First-principles data

chalcopyrite cadmium tin phosphide (space group I$\bar{4}$2d, tetragonal) was studied in GGA-PBEsol, where its conventional cell volume (Z = 4) equals 401.7 Å³.
Within r²SCAN+rVV10, monoclinic Cs$_{4}$Pt$_{2}$O (space group C2/m, monoclinic) is found to have a unit cell volume of 393.5 Å³ and a number of atoms in the cell of 14.
Cu4O3 (space group I41/amd) was studied in r²SCAN+U+rVV10, where its conventional cell volume (Z = 4) equals 329.3 Å³ and its volume per atom equals 11.76 Å³.
Within SevenNet-l3i5 (machine-learned potential), rhombohedral Li$_{2}$NbBiO$_{6}$ (space group R$\bar{3}$, rhombohedral) is found to have a unit-cell volume (hexagonal axes, Z = 3) of 352.0 Å³.
tetragonal SrCd$_{2}$PAs (space group P4mm, tetragonal) was studied in GGA-PBEsol, where its unit cell volume (Z = 1) equals 135.2 Å³.
rhombohedral TiCl$_{3}$ (titanium trichloride) (space group R$\bar{3}$c, rhombohedral) was studied in r²SCAN+rVV10, where its unit cell volume (hexagonal axes) equals 526.1 Å³ and its number of atoms in the cell equals 24.
rhombohedral RbTaBr$_{6}$ (space group R$\bar{3}$, rhombohedral) was studied in r²SCAN+rVV10, where its volume of the unit cell (hexagonal axes, 24 atoms) equals 760.1 Å³.
Within GGA-PBEsol, monoclinic MgY$_{2}$ZnCd$_{3}$ (space group Cm, monoclinic) is found to have a conventional cell volume of 313.8 Å³ and a number of atoms in the cell of 14.
MnFe3P4 (space group Pmm2) was studied in PET-OMat-S (machine-learned potential), where its conventional cell volume (Z = 1) equals 92.09 Å³ and its volume per atom equals 11.51 Å³.
Within HSE12s, tetragonal Ta$_{2}$Pd (space group I4/mmm, tetragonal) is found to have a volume of the conventional unit cell of 100.5 Å³ and a number of atoms in the cell of 6.
orthorhombic TiMoPd$_{6}$ (space group Pmm2, orthorhombic) was studied in r²SCAN, where its unit-cell volume equals 118.5 Å³, its number of formula units Z equals 1 and its volume per atom equals 14.81 Å³.
Within PET-OMAD-S (machine-learned potential), orthorhombic Li$_{2}$BaGeSe$_{2}$S$_{2}$ (space group Fmm2, orthorhombic) is found to have a conventional cell volume of 748.2 Å³ and a number of atoms in the cell of 32.
Within r²SCAN, orthorhombic Sc$_{2}$Pd$_{5}$Sn (space group Pbam, orthorhombic) is found to have a unit cell volume (16 atoms) of 266.9 Å³.
Within PET-MAD-S 1.6 (machine-learned potential), antifluorite beryllium carbide is found to have a unit-cell volume of 80.98 Å³ and a number of formula units Z of 4.
Within r²SCAN, orthorhombic Ho$_{2}$ZrOs$_{2}$Si$_{3}$ (space group Cmcm, orthorhombic) is found to have a cell volume (32 atoms) of 582.4 Å³.
hexagonal NbPt (space group P6$_{3}$/mmc, hexagonal) was studied in r²SCAN+SOC, where its unit cell volume (Z = 2) equals 75.74 Å³.
Within r²SCAN, tetragonal LaY$_{5}$Al$_{4}$ (space group P4/mmm, tetragonal) is found to have a unit-cell volume (10 atoms) of 259.2 Å³ and a volume per atom of 25.92 Å³.
Within r²SCAN, monoclinic Pt$_{5}$Sn (space group C2/m, monoclinic) is found to have a cell volume V (12 atoms) of 191.6 Å³ and a volume per atom of 15.97 Å³.
Within r²SCAN, orthorhombic YNi$_{2}$Au$_{3}$ (space group C222$_{1}$, orthorhombic) is found to have a unit-cell volume of 396.7 Å³ and a number of atoms in the cell of 24.
orthorhombic NiPd$_{4}$Al (space group Cmmm, orthorhombic) was studied in r²SCAN, where its conventional cell volume (12 atoms) equals 166.8 Å³ and its volume per atom equals 13.90 Å³.
cubic RhAl$_{3}$ (space group Pm$\bar{3}$m, cubic) was studied in LDA, where its unit-cell volume (Z = 1) equals 55.67 Å³.
Within r²SCAN, tetragonal PbSnCdSe$_{3}$ (space group I4mm, tetragonal) is found to have a volume of the conventional unit cell of 323.9 Å³, a number of atoms in the cell of 12 and a volume per atom of 26.99 Å³.
trigonal PtS$_{2}$ (platinum disulfide) (space group P$\bar{3}$m1, trigonal) was studied in LDA, where its unit cell volume (3 atoms) equals 49.50 Å³.
orthorhombic GeO (germanium monoxide) (space group Pmn2$_{1}$, orthorhombic) was studied in r²SCAN+rVV10, where its unit cell volume equals 61.31 Å³ and its number of formula units Z equals 2.
Within PET-OMat-S (machine-learned potential), hexagonal Sr$_{2}$ZnAgP$_{2}$ (space group P$\bar{6}$m2, hexagonal) is found to have a cell volume of 140.8 Å³ and a number of atoms in the cell of 6.
Within Tersoff (force field), ST12 silicon is found to have a unit cell volume of 229.6 Å³, a number of atoms in the cell of 12 and a volume per atom of 19.13 Å³.
Within r²SCAN, orthorhombic PbLuCuSe$_{2}$S (space group Cmcm, orthorhombic) is found to have a unit cell volume (24 atoms) of 538.6 Å³.
tetragonal Cu$_{2}$RhAl$_{3}$ (space group P4/mmm, tetragonal) was studied in GGA-PBEsol, where its volume of the conventional unit cell (Z = 1) equals 78.62 Å³ and its volume per atom equals 13.10 Å³.
tetragonal MgZnPb$_{2}$As$_{4}$ (space group I$\bar{4}$, tetragonal) was studied in HSE, where its volume of the conventional unit cell equals 446.0 Å³ and its number of formula units Z equals 2.
DyMn3Rh3As4 (space group Amm2) was studied in GGA-PBE, where its conventional cell volume (Z = 2) equals 342.3 Å³.
tetragonal Ba$_{2}$MnCd$_{2}$As$_{2}$O$_{2}$ (space group I4/mmm, tetragonal) was studied in r²SCAN, where its unit cell volume equals 378.5 Å³, its number of formula units Z equals 2 and its volume per atom equals 21.03 Å³.
Within LDA, Hf2FeIn (space group P4/mmm) is found to have a unit cell volume of 69.90 Å³ and a number of formula units Z of 1.